First-principles data

According to SevenNet-0 (machine-learned potential), BaZrAs2 (#194) has a unit cell volume of 221.0 Å³, a number of atoms in the cell of 8 and a volume per atom of 27.62 Å³.
At the MACE-MPA-0 (machine-learned potential) level, ZnMnPd6 (#123) shows a unit cell volume of 122.0 Å³ and a number of atoms in the cell of 8.
According to r2SCAN, Fe2Mo3O12 (#60) has a unit cell volume (68 atoms) of 1119 Å³.
According to vdW-DF3-opt2, BaAuZn2Si (#107) has a unit cell volume of 212.4 Å³ and a number of formula units Z of 2.
At the LDA level, Cd3BiNAs2 (#187) shows a unit cell volume of 176.7 Å³ and a number of atoms in the cell of 7.
At the MACE-MPA-0+D3(BJ) (machine-learned potential) level, BiCl5 (P63/mmc) shows a unit cell volume of 372.3 Å³ and a number of formula units Z of 2.
At the LAK level, Cs2NaP (#194) shows a unit cell volume of 315.0 Å³ and a number of atoms in the cell of 8.
At the LDA level, CuAl3As2S2 (#115) shows a unit cell volume of 159.2 Å³, a number of atoms in the cell of 8 and a volume per atom of 19.90 Å³.
According to r2SCAN, Zr2CdTl (#123) has a unit cell volume of 87.52 Å³ and a number of formula units Z of 1.
At the PBEsol level, fluorite-type CoSi2 (Fm-3m) shows a unit cell volume of 151.1 Å³ and a number of atoms in the cell of 12.
According to PET-OMat-S (machine-learned potential), GaAl3PAs3 (Cm) has a unit cell volume of 366.1 Å³ and a number of formula units Z of 2.
According to AM05, InGa2AlAs4 (Amm2) has a unit cell volume (16 atoms) of 387.1 Å³.
According to MACE-MPA-0 (machine-learned potential), Y8FeGa2 (#12) has a unit cell volume (22 atoms) of 577.4 Å³.
According to r2SCAN+rVV10, NiV2Se4 (C2/m) has a unit cell volume of 258.3 Å³ and a number of formula units Z of 2.
At the r2SCAN+U level, SrFe2F6 (#12) shows a unit cell volume of 277.2 Å³ and a number of formula units Z of 2.
At the PBE+D3(BJ) level, W3S4Se2 (#8) shows a unit cell volume of 326.5 Å³ and a number of atoms in the cell of 18.
According to HSE06+D3(BJ), TaZr2Se6 (#164) has a unit cell volume of 201.7 Å³, a number of formula units Z of 1 and a volume per atom of 22.41 Å³.
According to r2SCAN-L, Hf2Cu2GeSiSb2 (P-4m2) has a unit cell volume (8 atoms) of 147.8 Å³.
At the r2SCAN level, Ni9Rh2Cu (P4/mmm) shows a unit cell volume of 135.2 Å³ and a number of formula units Z of 1.
At the r2SCAN level, TiTa4S10 (#2) shows a unit cell volume (Z = 1) of 307.5 Å³.
According to r2SCAN0, cubic Laves phase NbCo2 has a unit cell volume of 334.3 Å³, a number of atoms in the cell of 24 and a volume per atom of 13.93 Å³.
At the r2SCAN+rVV10 level, MgSi2Se5 (#51) shows a unit cell volume (16 atoms) of 398.1 Å³.
At the SOGGA level, NiSi (#14) shows a unit cell volume of 90.43 Å³ and a number of atoms in the cell of 8.
According to r2SCAN, RbK3N4F2 (#8) has a unit cell volume (20 atoms) of 382.4 Å³.